Calculated properties

compound; space group; functional; result
Ag2ZnGeSe3Te; Cm; PET-OMAD-S (machine-learned potential); unit-cell volume (Z = 2) 407.9 Å³
tetragonal Ni6CoW; #123; HSE06 hybrid DFT; "unit cell volume 90.56 Å³; number of atoms in the cell 8"
BaSrSiO4; P3m1; r2SCAN meta-GGA; "conventional cell volume 219.1 Å³; number of atoms in the cell 14"
hexagonal CoSi (cobalt monosilicide); #194; DFT (PBE); unit cell volume (4 atoms) 49.59 Å³
Ba2HgTaO6; Fm-3m; r2SCAN+rVV10; volume of the unit cell (Z = 4) 592.4 Å³
monoclinic LiRb3Cs2F6; #5; PET-MAD-S 1.6 (machine-learned potential); unit-cell volume (Z = 2) 542.5 Å³
cubic AuBa2P; #225; DFT (PBEsol); unit cell volume (Z = 4) 462.5 Å³
rhombohedral Ga4B3P7; #146; MACE-MPA-0 (machine-learned potential); "unit cell volume (hexagonal axes) 687.9 Å³; number of formula units Z 3"
trigonal Hf5S2Se6Te2; #156; r2SCAN+D3(BJ); "conventional cell volume 383.0 Å³; number of formula units Z 1"
monoclinic Cd2IrSr2; #12; r2SCAN meta-GGA; unit cell volume (Z = 4) 569.4 Å³
tetragonal HgSe (mercury selenide); #142; r2SCAN+rVV10; "unit cell volume 894.1 Å³; number of atoms in the cell 32; volume per atom 27.94 Å³"
trigonal PbSi5C6; #156; DFT (PBE); "unit cell volume 140.4 Å³; number of atoms in the cell 12; volume per atom 11.70 Å³"
orthorhombic perovskite samarium orthoferrite; -; r2SCANh; "unit cell volume (20 atoms) 231.2 Å³; volume per atom 11.56 Å³"
HfNiGe; Pnma; DFT (PBEsol); conventional cell volume (12 atoms) 178.4 Å³
RbAgBr2; R-3m; HSE06 hybrid DFT; "unit cell volume (hexagonal axes) 383.9 Å³; number of atoms in the cell 12; volume per atom 31.99 Å³"
rhombohedral CdZrO3 (cadmium zirconate); #161; AM05; volume of the conventional unit cell (hexagonal axes, 30 atoms) 389.3 Å³
cubic RhTmTe; #216; r2SCAN+rVV10; "cell volume 262.1 Å³; number of formula units Z 4"
rhombohedral CoNiO2; #166; PET-OMat-S (machine-learned potential); cell volume V (hexagonal axes, Z = 3) 120.5 Å³
orthorhombic SnHfS4; #65; AM05; volume of the unit cell (12 atoms) 272.1 Å³
orthorhombic Cd3Ba4Na; #47; r2SCAN meta-GGA; "cell volume V 322.1 Å³; number of formula units Z 1"
monoclinic TaFeSrO5; #15; PBE+U; conventional cell volume (Z = 4) 461.1 Å³
hexagonal Cu6Y6Te2Se; #189; DFT (PBEsol); unit cell volume (Z = 1) 327.5 Å³
monoclinic Ba2Mg4SbAsBi2; #8; r2SCAN meta-GGA; "unit cell volume 638.1 Å³; number of formula units Z 2"
TaV2W2Mo; Amm2; GAM; conventional cell volume (12 atoms) 185.8 Å³